r2SCAN run on La2O2(O2) (space group P-1) finished: cell volume = 109.0 Å³, number of formula units Z = 1
r2SCAN+rVV10 run on CdGaI3 (space group P-31m) finished: volume of the conventional unit cell = 439.3 Å³, number of atoms in the cell = 10, volume per atom = 43.93 Å³
PBE+D3(BJ) run on PbGeO4 (space group I41md) finished: unit cell volume (Z = 4) = 289.5 Å³
EAM (force field) run on intermetallic Fe5CoPd4 (space group Cmmm) finished: cell volume = 260.4 Å³, number of formula units Z = 2
r2SCAN run on Nb2AsP (space group Pmn21) finished: conventional cell volume = 138.6 Å³, number of formula units Z = 2
r2SCAN run on intermetallic Mg2PtRhCu4 (space group I4/mmm) finished: unit cell volume = 214.2 Å³, number of atoms in the cell = 16
r2SCAN run on intermetallic La5InSn2 (space group I4/mcm) finished: unit cell volume = 1059 Å³, number of atoms in the cell = 32, volume per atom = 33.09 Å³
HSE06 run on Zr4GeSi (space group I422) finished: conventional cell volume = 234.9 Å³, number of formula units Z = 2
AM05 run on NaK3S2 (space group P-4m2) finished: volume of the conventional unit cell = 187.2 Å³, number of atoms in the cell = 6
r2SCAN run on intermetallic HfZr2Zn3 (space group P4/mmm) finished: volume of the unit cell (6 atoms) = 108.6 Å³
HSE06 run on platinum manganese boride (PtMn3B2) (space group Fmm2) finished: unit cell volume = 277.7 Å³, number of formula units Z = 4
r2SCAN+SOC run on intermetallic BaMgPdCd (space group R3m) finished: unit cell volume (hexagonal axes) = 341.7 Å³, number of formula units Z = 3, volume per atom = 28.47 Å³
r2SCAN+rVV10 run on EuSnBr4 (space group R-3m) finished: volume of the unit cell (hexagonal axes, 36 atoms) = 1244 Å³
r2SCAN+rVV10 run on GeAsS3 (space group C2/m) finished: volume of the conventional unit cell = 456.9 Å³, number of formula units Z = 4
r2SCAN run on intermetallic TcMnGa2 (space group Fm-3m) finished: unit cell volume = 223.5 Å³, number of atoms in the cell = 16
SevenNet-0 (machine-learned potential) run on cobalt nickel germanide (Co6NiGe4) (space group P3m1) finished: unit cell volume (11 atoms) = 136.3 Å³